Calculated properties

With r2SCAN, we obtain for Y4N2Te2S (C2/m) a nearest neighbours (Y–N) of 2.14 Å, a nearest neighbours (Y–S) of 2.85 Å and a nearest neighbours (Y–Te) of 3.04 Å.

Calculations on Ti3C2N (Immm) with r2SCAN yield a superconducting gap of 0.080 meV, a London penetration depth of 43 nm, a coherence length of 1300 nm, a Sommerfeld coefficient with phonon enhancement of 4.8 mJ/(K² mol of formula units), a states of both spins at Fermi level of 0.25 per eV per atom and a plasma energy of 5.4 eV.

Calculations on La2TiIr4Ga3 (P-4m2) with r2SCAN yield a field gradient Vzz (La) of 1.36 ×10²¹ V/m², a field gradient's asymmetry (La) of 0.85, a quadrupole coupling size (La) of 6.75 MHz, a highest NQR line (La) of 1.33 MHz, a field gradient Vzz (Ti) of 0.74 ×10²¹ V/m² and a field gradient's asymmetry (Ti) of 0.00.

Calculations on Ba3AlO4F (Pnma) with r2SCAN yield a distance to the next valence band of 0.00 eV.

Calculations on K4CuAgSbBi (Cm) (+0.5% [001] uniaxial strain) with PBEsol yield a volume of 33.2 Å³/atom.

Calculations on Ba2La2NbAs5 (C2) with r2SCAN yield a calculated least direct gap of 0.55 eV.

With r2SCAN, we obtain for Sc2CoGaC (P4/mmm) a mean spins with what they induce (Co) of 1.9 μB.

With r²SCAN+U+rVV10, we obtain for KLiMnBr6 (P312) a magnetic moment of 0.33 μB/atom.

Calculations on MnInMoF6 (P-31c) with r²SCAN+U yield a quadrupole coupling size (In) of 33.5 MHz, a highest NQR line (In) of 5.58 MHz, a field gradient Vzz (Mo) of 2.39 ×10²¹ V/m², a field gradient's asymmetry (Mo) of 0.00, a quadrupole coupling size (Mo) of 1.27 MHz and a highest NQR line (Mo) of 0.382 MHz.

With r2SCAN, we obtain for HfPd2Au (P4/mmm) a mean Bader basin volume (Hf) of 12.7 Å³, a mean Bader basin volume (Pd) of 17.9 Å³ and a mean Bader basin volume (Au) of 19.2 Å³.

Calculations on LiBaLaSe3 (Cmcm) with r²SCAN+rVV10 yield a volume of 28.5 Å³/atom.

Calculations on Ba3HfV2O9 (C2) with r²SCAN+U yield a nearest neighbours (V–O) of 1.80 Å, a nearest neighbours (Hf–O) of 2.08 Å and a nearest neighbours (Ba–O) of 2.77 Å.

With r2SCAN, we obtain for Ta2CrB2 (P4/mbm) a plasma energy (a) of 2.3 eV and a plasma energy (c) of 2.7 eV.

Calculations on MgZr2O5 (Cmcm) with r2SCAN yield a highest polar longitudinal frequency of 807 cm-1.

Calculations on NiTa2O6 (P42/mnm) (r2SCAN+U relaxed structure) with r²SCAN+DMFT at 600 K, paramagnetic yield a calculated band gap of 4.20 eV.

With r2SCAN, we obtain for HfTi3N4 (Cmmm) a magnetic moment of 0.00 μB/atom.

With r²SCAN+U, we obtain for PtCr2O6 (Pnnm) a bulk modulus of 167 GPa.

With r2SCAN, we obtain for Cu2Zn7Ga2 (C2/m) (remark: elastically unstable) a density of 7.64 g/cm³.

With r2SCAN, we obtain for La3V2N6 (I4/mmm) a highest phonon frequency of 761 cm-1, a mean phonon frequency of 327 cm-1, a Debye temperature of the mean phonon frequency of 626 K, a widest phonon gap of 0 cm-1, a zero point energy of 60.7 meV/atom and an isochoric specific heat at 298 K of 0.362 J/(g K).

With rVV10, we obtain for a sheet of CrSeBr (P3m1) (2 layers) a cleavage energy of 0.37 J/m2.

With r²SCAN+rVV10, we obtain for MgHg2Cd2Te5 (I-4m2) (300 K) a lattice thermal conductivity within one 100 nm grain (a) of 0.68 W/(m K), a lattice thermal conductivity within one 100 nm grain (b) of 0.68 W/(m K) and a lattice thermal conductivity within one 100 nm grain (c) of 0.32 W/(m K).

Calculations on MoReTe4 (P-6m2) with LDA (remark: doubtful: it includes the strain energy of another functional's geometry) yield a formation energy of -0.04 eV/atom.

Calculations on Ca11Mn2N10 (Cm) with r²SCAN shifted to the HSE06 gap yield a refractive index at long wavelengths of 2.29, an electronic permittivity of 5.26, a refractive index at 589 nm of 2.33, a birefringence at long wavelengths of 0.164, a birefringence at 589 nm of 0.117 and an onset of direct absorption at 1 per μm of 1.54 eV.

Calculations on Y4Ru3Ga (P4/mmm) with r2SCAN yield a field gradient Vzz (Y) of -2.15 ×10²¹ V/m², a field gradient's asymmetry (Y) of 0.29, a field gradient Vzz (Ga) of -1.14 ×10²¹ V/m², a field gradient's asymmetry (Ga) of 0.00, a quadrupole coupling size (Ga) of 4.71 MHz and a highest NQR line (Ga) of 2.35 MHz.